Calculated properties

According to r²SCAN, CdSiO3 (R-3) has a unit-cell volume (hexagonal axes) of 312.3 Å³ and a number of atoms in the cell of 30.
At the r²SCAN level, Sr2ZrPtO6 (strontium zirconium platinum oxide) (I4/m) shows a unit cell volume (20 atoms) of 262.8 Å³.
At the PET-OMAD-S (machine-learned potential) level, In2GaAs3 (P3m1) shows a unit cell volume (6 atoms) of 158.6 Å³.
According to MACE-MPA-0 (machine-learned potential), BaMg2P2 (I4/mmm) has a unit cell volume (10 atoms) of 241.1 Å³.
According to GGA-PBEsol, Ag2Sb2SeS5 (Cm) has a unit-cell volume of 480.2 Å³ and a number of formula units Z of 2.
At the MACE-MPA-0+D3(BJ) (machine-learned potential) level, Na2SrSe2 (sodium strontium selenide) (P-3m1) shows a cell volume V of 134.9 Å³ and a number of formula units Z of 1.
According to SevenNet-0 (machine-learned potential), InAlSe2 (I-42d) has a conventional cell volume of 470.5 Å³ and a number of formula units Z of 4.
At the LDA level, AlNaSiS4 (I-4) shows a unit cell volume of 295.1 Å³, a number of atoms in the cell of 14 and a volume per atom of 21.08 Å³.